Pu2Sr3BaN6 in No. 12 by r²SCAN → calculated minimum vertical gap between the valence and conduction bands 0.68 eV, calculated band gap in the presence of spin-orbit coupling 0.55 eV
SrBaSi4O4N4 in No. 1 by r²SCAN → stiffness coefficient c24 -20.8 GPa, stiffness coefficient c25 13.5 GPa, stiffness coefficient c26 38.2 GPa, stiffness coefficient c34 -14.2 GPa, stiffness coefficient c35 37.4 GPa, stiffness coefficient c36 17.6 GPa
Zn2AuPt3 in No. 123 by r²SCAN → electronic density of states at the Fermi level N(E_F) 0.30 per eV per atom
NpSe2I12 in No. 166 by r2SCAN+rVV10 → mean atomic volume 50.3 Å^3/atom